Computed values

formula & space group & case & method & remark & result \\
\hline
36H-SiC & P3m1, trigonal & (0001) biaxial strain, ε$_{∥}$ = -2.25%, ε$_{⊥}$ = 0 & r²SCAN & - & E$_{strained}$ − E$_{unstrained}$ 21.81 meV per atom; mean in-plane normal stress in the tension-positive convention -15.80 GPa \\
Pt & R$\bar{3}$m, rhombohedral & ε$_{biax}$ = +2% in the (0001) plane & MEAM (force field) & - & E$_{strained}$ − E$_{unstrained}$ 12.18 meV per atom; mean in-plane normal stress in the tension-positive convention 6.202 GPa \\
Co4 Sn1 U1 & F$\bar{4}$3m, cubic & +0.5% strain applied along the [111] axis & PET-OMat-S (machine-learned potential) & - & E$_{strained}$ − E$_{unstrained}$ 0.151 meV per atom; uniaxial tensile stress (negative in compression) 0.758 GPa \\
Mg1 Si1 Te4 Tl2 & I$\bar{4}$2m, tetragonal & -3% strain applied along the [100] axis & PET-OMat-S (machine-learned potential) & - & E$_{strained}$ − E$_{unstrained}$ 2.134 meV per atom; uniaxial tensile stress (negative in compression) -0.710 GPa \\
Ga2 La3 Ni4 & C2/m, monoclinic & (100) biaxial strain, ε$_{∥}$ = +1.6%, ε$_{⊥}$ = 0 & MACE-MPA-0 (machine-learned potential) & - & E$_{strained}$ − E$_{unstrained}$ 5.180 meV per atom; mean in-plane normal stress in the tension-positive convention 2.521 GPa \\
In1 Pd7 & I4/mmm, tetragonal & uniaxial [001] strain of -4.5%, laterally clamped & PBEsol & doubtful & E$_{strained}$ − E$_{unstrained}$ 23.95 meV per atom \\
Cl4 Cs2 F2 Ge1 & I4/mmm, tetragonal & (001) biaxial strain, ε$_{∥}$ = +3%, ε$_{⊥}$ = 0 & PBEsol & - & E$_{strained}$ − E$_{unstrained}$ 2.891 meV per atom; mean in-plane normal stress in the tension-positive convention 0.512 GPa \\
chalcopyrite Ga$_{0.5}$Al$_{0.5}$N & - & (100) biaxial strain, ε$_{∥}$ = +2.4%, ε$_{⊥}$ = 0 & PBEsol & - & E$_{strained}$ − E$_{unstrained}$ 15.30 meV per atom; mean in-plane normal stress in the tension-positive convention 9.416 GPa \\
Ir6 Ni1 Ru1 & Cmmm, orthorhombic & ε$_{biax}$ = +1.2% in the (001) plane & MACE-MPA-0 (machine-learned potential) & - & E$_{strained}$ − E$_{unstrained}$ 9.065 meV per atom; mean in-plane normal stress in the tension-positive convention 8.489 GPa \\
Al2 In1 N5 Sc2 & C2/m, monoclinic & ε$_{biax}$ = +1% in the (001) plane & r²SCAN & - & E$_{strained}$ − E$_{unstrained}$ 2.728 meV per atom; mean in-plane normal stress in the tension-positive convention 4.070 GPa \\
ordered Sn$_{0.5}$Ge$_{0.4}$Si$_{0.1}$ & Imm2, orthorhombic & +1.5% shear deformation between [001] and [100] & GFN1-xTB (tight binding) & - & E$_{strained}$ − E$_{unstrained}$ 0.444 meV per atom; shearing stress 0.347 GPa \\
AlSiCN & P3m1 & -3% biaxial strain in the (11-20) plane & PET-OMAD-S+D3(BJ) (machine-learned potential) & - & E$_{strained}$ − E$_{unstrained}$ 26.58 meV per atom; mean in-plane normal stress in the tension-positive convention -13.96 GPa \\
Ag5 Sn1 & P$\bar{6}$2m, hexagonal & ε$_{biax}$ = +1% in the (0001) plane & r²SCAN & doubtful & E$_{strained}$ − E$_{unstrained}$ 1.833 meV per atom \\
Al1 Bi1 Ga1 N1 & Pmn2$_{1}$, orthorhombic & ε$_{biax}$ = +3.6% in the (010) plane & rev-vdW-DF2 & doubtful & E$_{strained}$ − E$_{unstrained}$ 21.37 meV per atom \\
Al1 As3 Ga2 & I$\bar{4}$m2, tetragonal & ε$_{biax}$ = -1% in the (001) plane & PET-OMAD-S (machine-learned potential) & - & E$_{strained}$ − E$_{unstrained}$ 1.410 meV per atom; mean in-plane normal stress in the tension-positive convention -1.003 GPa \\
D022 TaPd$_{3}$ & - & ε$_{biax}$ = +0.5% in the (110) plane & EAM (force field) & - & E$_{strained}$ − E$_{unstrained}$ 0.811 meV per atom; mean in-plane normal stress in the tension-positive convention 1.632 GPa \\
RbIn2TlSe4 & P-6m2 & +2% biaxial strain in the (10-10) plane & SevenNet-0 (machine-learned potential) & - & E$_{strained}$ − E$_{unstrained}$ 3.272 meV per atom; mean in-plane normal stress in the tension-positive convention 0.882 GPa \\
tetragonal PdO & P42/mmc & +1% uniaxial strain along [001] & r2SCAN0 & - & E$_{strained}$ − E$_{unstrained}$ 1.174 meV per atom; uniaxial tensile stress (negative in compression) 2.818 GPa \\
full-Heusler ZrCo$_{2}$Ga & Fm$\bar{3}$m, cubic & ε$_{biax}$ = -1% in the (001) plane & PET-OMat-S (machine-learned potential) & - & E$_{strained}$ − E$_{unstrained}$ 1.980 meV per atom; mean in-plane normal stress in the tension-positive convention -2.267 GPa \\
Ge3 N4 O2 Si1 & P1, triclinic & ε$_{biax}$ = +1.5% in the (001) plane & HSE06 & doubtful: two programs disagree under PBEsol & E$_{strained}$ − E$_{unstrained}$ 4.342 meV per atom \\
CdHg3Te4 & Pmn21 & -0.75% biaxial strain in the (001) plane & PET-OMAD-S (machine-learned potential) & - & E$_{strained}$ − E$_{unstrained}$ 0.828 meV per atom; mean in-plane normal stress in the tension-positive convention -0.514 GPa \\
half-Heusler YPdSb & - & ε$_{biax}$ = -3.6% in the (001) plane & MS1 & - & E$_{strained}$ − E$_{unstrained}$ 35.58 meV per atom; mean in-plane normal stress in the tension-positive convention -7.021 GPa \\
Al1 H1 O3 Sr2 & I4mm, tetragonal & ε$_{biax}$ = +3% in the (110) plane & SevenNet-0 (machine-learned potential) & - & E$_{strained}$ − E$_{unstrained}$ 13.11 meV per atom; mean in-plane normal stress in the tension-positive convention 4.945 GPa \\
Fe1 Ga1 Ir2 Pd1 Ti2 Zn1 & I2$_{1}$2$_{1}$2$_{1}$, orthorhombic & +2.4% strain applied along the [100] axis & r²SCAN & doubtful & E$_{strained}$ − E$_{unstrained}$ 3.860 meV per atom; uniaxial tensile stress (negative in compression) 2.366 GPa \\